- FeCuAl$_2$ (P4/mmm, No. 123): r2SCAN + spin-orbit coupling magnetic anisotropy constant K -0.44 MJ/m³, magnetocrystalline anisotropy energy -0.14 meV per magnetic atom
- Mn$_4$Pt$_{15}$Ga (P4/mmm, No. 123): r2SCAN + spin-orbit coupling magnetic anisotropy constant K 0.18 MJ/m³, magnetocrystalline anisotropy energy 0.085 meV per magnetic atom, spin magnetization 0.72 T
- MnZnGa (Cmcm, No. 63): r2SCAN + spin-orbit coupling magnetic anisotropy constant K 0.48 MJ/m³, magnetocrystalline anisotropy energy 0.13 meV per magnetic atom
- CrSiS$_3$ (R-3, No. 148): r2SCAN + spin-orbit coupling magnetic anisotropy constant K 0.014 MJ/m³